r2SCAN meta-GGA gives HfMn$_6$GaGe$_5$ in P6mm, hexagonal a ⟨q$_{Bader}$⟩(Hf) of 1.61 e, a ⟨q$_{Bader}$⟩(Mn) of 0.24 e, a ⟨q$_{Bader}$⟩(Ga) of -0.14 e and a ⟨q$_{Bader}$⟩(Ge) of -0.58 e.
r2SCAN meta-GGA predicts that CdInCrS$_4$ in Imma, orthorhombic has a ⟨q$_{Bader}$⟩(Cd) of 0.96 e, a ⟨q$_{Bader}$⟩(In) of 1.46 e, a ⟨q$_{Bader}$⟩(Cr) of 1.45 e and a ⟨q$_{Bader}$⟩(S) of -0.97 e.
r2SCAN meta-GGA predicts that LaMn$_{10}$Si$_2$ in C2, monoclinic has a ⟨q$_{Bader}$⟩(La) of 1.29 e, a ⟨q$_{Bader}$⟩(Mn) of 0.07 e and a ⟨q$_{Bader}$⟩(Si) of -0.97 e.
r2SCAN meta-GGA predicts that NiPt$_3$ in P$\bar{6}$m2, hexagonal has a ⟨q$_{Bader}$⟩(Ni) of 0.46 e and a ⟨q$_{Bader}$⟩(Pt) of -0.15 e.
r2SCAN meta-GGA gives Sc$_5$MgPt$_4$ in P4/mmm, tetragonal a ⟨q$_{Bader}$⟩(Sc) of 1.57 e and a ⟨q$_{Bader}$⟩(Pt) of -1.90 e.
r2SCAN meta-GGA gives TaNb4Ga3 in I4/mcm a ⟨q$_{Bader}$⟩(Ta) of 0.41 e, a ⟨q$_{Bader}$⟩(Nb) of 0.64 e and a ⟨q$_{Bader}$⟩(Ga) of -0.99 e.
r2SCAN meta-GGA predicts that NdB2C2 in P4/mbm has a ⟨q$_{Bader}$⟩(Nd) of 1.73 e, a ⟨q$_{Bader}$⟩(B) of 1.72 e and a ⟨q$_{Bader}$⟩(C) of -2.58 e.
r²SCAN+rVV10 gives Tl5PS4Br2 in Amm2 a ⟨q$_{Bader}$⟩(Tl) of 0.62 e, a ⟨q$_{Bader}$⟩(P) of 1.53 e, a ⟨q$_{Bader}$⟩(S) of -0.84 e and a ⟨q$_{Bader}$⟩(Br) of -0.65 e.
r²SCAN+rVV10 predicts that NpOCl$_3$ in P4$_2$/mnm, tetragonal has a ⟨q$_{Bader}$⟩(Np) of 2.55 e, a ⟨q$_{Bader}$⟩(O) of -1.00 e and a ⟨q$_{Bader}$⟩(Cl) of -0.52 e.
r2SCAN meta-GGA predicts that MnNiRhSn in F$\bar{4}$3m, cubic has a ⟨q$_{Bader}$⟩(Mn) of 0.77 e, a ⟨q$_{Bader}$⟩(Ni) of -0.28 e, a ⟨q$_{Bader}$⟩(Rh) of -0.95 e and a ⟨q$_{Bader}$⟩(Sn) of 0.45 e.
r²SCAN+U predicts that SrAcCrO$_4$ in I4mm, tetragonal has a ⟨q$_{Bader}$⟩(Sr) of 1.58 e, a ⟨q$_{Bader}$⟩(Cr) of 1.83 e, a ⟨q$_{Bader}$⟩(Ac) of 2.22 e and a ⟨q$_{Bader}$⟩(O) of -1.41 e.
r2SCAN meta-GGA predicts that Ti$_2$TeSe in P2$_1$/c, monoclinic has a ⟨q$_{Bader}$⟩(Ti) of 1.26 e, a ⟨q$_{Bader}$⟩(Te) of -1.16 e and a ⟨q$_{Bader}$⟩(Se) of -1.36 e.
r²SCAN+rVV10 predicts that Rb$_2$HgPaCl$_6$ in R3, rhombohedral has a ⟨q$_{Bader}$⟩(Rb) of 0.88 e, a ⟨q$_{Bader}$⟩(Hg) of 0.02 e, a ⟨q$_{Bader}$⟩(Pa) of 2.49 e and a ⟨q$_{Bader}$⟩(Cl) of -0.71 e.
r2SCAN meta-GGA gives Y$_4$AsS$_2$ in C2/m, monoclinic a ⟨q$_{Bader}$⟩(Y) of 1.44 e, a ⟨q$_{Bader}$⟩(As) of -2.26 e and a ⟨q$_{Bader}$⟩(S) of -1.75 e.
r2SCAN meta-GGA gives MoRhPdPt in P4mm, tetragonal a ⟨q$_{Bader}$⟩(Mo) of 0.90 e, a ⟨q$_{Bader}$⟩(Rh) of -0.35 e, a ⟨q$_{Bader}$⟩(Pd) of -0.05 e and a ⟨q$_{Bader}$⟩(Pt) of -0.50 e.
r2SCAN meta-GGA gives Sr$_2$CuZn$_2$P$_3$ in P6$_3$/mmc, hexagonal a ⟨q$_{Bader}$⟩(Sr) of 1.42 e, a ⟨q$_{Bader}$⟩(Cu) of -0.06 e, a ⟨q$_{Bader}$⟩(Zn) of 0.63 e and a ⟨q$_{Bader}$⟩(P) of -1.35 e.
r2SCAN meta-GGA predicts that AgGa$_3$Al$_2$ in C2/m, monoclinic has a ⟨q$_{Bader}$⟩(Ag) of -0.42 e, a ⟨q$_{Bader}$⟩(Ga) of -0.14 e and a ⟨q$_{Bader}$⟩(Al) of 0.43 e.
r²SCAN+rVV10 predicts that Fr$_2$KH$_3$ in Immm, orthorhombic has a ⟨q$_{Bader}$⟩(Fr) of 0.75 e, a ⟨q$_{Bader}$⟩(K) of 0.80 e and a ⟨q$_{Bader}$⟩(H) of -0.76 e.
r²SCAN+U gives BaCuSi$_2$O$_6$ (Chinese purple) in I4$_1$/acd, tetragonal a ⟨q$_{Bader}$⟩(Ba) of 1.70 e, a ⟨q$_{Bader}$⟩(Cu) of 1.19 e, a ⟨q$_{Bader}$⟩(Si) of 3.32 e and a ⟨q$_{Bader}$⟩(O) of -1.59 e.
r²SCAN+U gives K2BaFeO4 in I-4 a ⟨q$_{Bader}$⟩(K) of 0.83 e, a ⟨q$_{Bader}$⟩(Ba) of 1.54 e, a ⟨q$_{Bader}$⟩(Fe) of 1.76 e and a ⟨q$_{Bader}$⟩(O) of -1.24 e.
r2SCAN meta-GGA predicts that TaWC in P3m1, trigonal has a ⟨q$_{Bader}$⟩(Ta) of 1.30 e, a ⟨q$_{Bader}$⟩(W) of 0.54 e and a ⟨q$_{Bader}$⟩(C) of -1.83 e.
r2SCAN meta-GGA gives MoMnCo$_4$ in F$\bar{4}$3m, cubic a ⟨q$_{Bader}$⟩(Mo) of 0.53 e, a ⟨q$_{Bader}$⟩(Mn) of 0.57 e and a ⟨q$_{Bader}$⟩(Co) of -0.27 e.
r²SCAN+rVV10 predicts that Rb$_3$Na$_2$LiI$_6$ in C2/m, monoclinic has a ⟨q$_{Bader}$⟩(Rb) of 0.81 e, a ⟨q$_{Bader}$⟩(Na) of 0.87 e, a ⟨q$_{Bader}$⟩(Li) of 0.92 e and a ⟨q$_{Bader}$⟩(I) of -0.85 e.
r2SCAN meta-GGA gives Ca4ZnAl in P4/mmm a ⟨q$_{Bader}$⟩(Ca) of 1.14 e, a ⟨q$_{Bader}$⟩(Zn) of -2.42 e and a ⟨q$_{Bader}$⟩(Al) of -2.14 e.